## NbW3Si8 in Pmmm
PBEsol results
Debye temperature from elastic wave velocities: 611.8 K

## MgGa2S2Se2 in P1
LC-ωPBE results
Debye temperature from elastic wave velocities: 287.3 K

## TiPtGe in P21/m, monoclinic
PBEsol results
Debye temperature from elastic wave velocities: 297.7 K

## In3BAl2Sb6 in Pmm2
r2SCAN results
Debye temperature from elastic wave velocities: 249.0 K

## Zr2FeSi2 in C2/m, monoclinic
r2SCAN results
Debye temperature from elastic wave velocities: 551.1 K

## Au4Li3 in Immm
r2SCAN results
Debye temperature from elastic wave velocities: 200.2 K

## CaTa2O6 in C2/m
PBEsol results
Debye temperature from elastic wave velocities: 392.5 K

## Be8Ta3Ti in Fmmm, orthorhombic
r2SCAN results
Debye temperature from elastic wave velocities: 623.8 K

## KLiTa2O6 in Fm-3m, cubic
optPBE-vdW results
Debye temperature from elastic wave velocities: 592.5 K

## LiAgIn2Te4 in I-4, tetragonal
PBEsol results
Debye temperature from elastic wave velocities: 156.4 K

## BeMg4S3Te2 in R3m, rhombohedral
PBEsol results
Debye temperature from elastic wave velocities: 189.5 K

## TiRh2Li in P4/mmm
HSEsol results
Debye temperature from elastic wave velocities: 424.2 K

## Ba3SiSeS3O in R3m, rhombohedral
PBEsol results
Debye temperature from elastic wave velocities: 224.0 K

## TiCu5 in Cmmm, orthorhombic
EAM (force field) results
remark: doubtful: it relaxed to a cell whose proportions differ from the given one's by over 8%
Debye temperature from elastic wave velocities: 251.9 K

## Pt7Zn2 in P-31m, trigonal
HSE06 results
Debye temperature from elastic wave velocities: 271.6 K

## LuNi2TaO6 in R3, rhombohedral
CAM-B3LYP results
Debye temperature from elastic wave velocities: 467.4 K

## InAl2PAs2 in P3m1, trigonal
r2SCAN results
Debye temperature from elastic wave velocities: 361.9 K

## Hf2LiIn in P4/mmm, tetragonal
PBEsol results
Debye temperature from elastic wave velocities: 239.4 K

## Lu2SnSe in R-3m, rhombohedral
PBEsol results
Debye temperature from elastic wave velocities: 187.1 K

## Ga3SnCN3 in Pm, monoclinic
PET-OMat-S (machine-learned potential) results
Debye temperature from elastic wave velocities: 566.2 K

## HfNi3 in Pmmn, orthorhombic, constrained to the NbNi3 lattice
r2SCAN results
Debye temperature from elastic wave velocities: 391.1 K

## TaPt2Ni in Pmmn, orthorhombic
PBEsol results
Debye temperature from elastic wave velocities: 330.0 K

## Ti2AgAl3 in Cmmm, orthorhombic
LDA results
Debye temperature from elastic wave velocities: 492.7 K

## La6GeTe5 in C2/m, monoclinic
PBEsol results
Debye temperature from elastic wave velocities: 220.2 K